Calculated properties

compound; symmetry; case; method; remark; result
K₄Pa₃UO₁₂; Im3̄m; -; r2SCAN shifted to the HSE06 gap; -; "refractive index at long wavelengths 1.89; electronic permittivity 3.59; refractive index at 589 nm 1.93; Abbe number 41; onset of direct absorption at 1 per μm 6.15 eV; calculated onset above band gap 2.13 eV"
PbLaNaSeTe₂; Cmcm; -; HSE06; -; lowest optical phonon at the zone centre (negative if imaginary) -46.29 cm⁻¹
Hf₂Cu₂Zn₁₅; R3̄m; -; r2SCAN; -; mean interband ε2 from 800 to 2500 nm 44
ZrVZn₄; F4̄3m; -; r2SCAN; -; calculated band gap 0.00 eV
Co₂Cr₃O₁₂; Pbcn; -; r2SCAN+U; -; "mean Bader basin volume (Co) 7.5 Å³; mean Bader basin volume (Cr) 7.3 Å³; mean Bader basin volume (O) 16.2 Å³"
In2GaF5; C2/c; Sn on Ga's site, in the growth that favours it most; r2SCAN+rVV10 with HSE06 band edges; -; "formation energy with Fermi level at valence band top (charge +1) -0.24 eV; formation energy with Fermi level at valence band top (charge 0) 1.04 eV; formation energy with Fermi level at valence band top (charge -1) 2.37 eV"
SrAl₂Se₄; Cccm; -; r2SCAN+rVV10; -; "electrons per atom (filled shells, Al 3p) 1.7; electrons per atom (filled shells, Se 4p) 4.8; band centre from the valence band top (filled shells, Se 4p) -1.77 eV"
2H-molybdenum(IV) selenide; P6₃/mmc; native Se interstitial; r2SCAN+rVV10 with HSE06 band edges; further charges may be stable; "transition level above valence band (0/-2) 1.30 eV; transition level below conduction band (0/-2) 0.09 eV"
Dy2RhSi3; P63/mmc; -; r2SCAN; -; "absorption of a small sphere in water (400 to 700 nm) 14 μm²/μm³; absorption of a small sphere in water (700 to 1350 nm) 5.5 μm²/μm³"
Hf₂₃Zr₇.₈Al₃O₆₆.₂ glass; -; -; r2SCAN+rVV10; a learned potential made the glass; density 8.02 g/cm³
Mo2Rh9Ir; P-1; -; r2SCAN; -; states at the Fermi level 0.96 per eV per atom
Pd14SbAs; Amm2; -; r2SCAN; -; states at the Fermi level 0.82 per eV per atom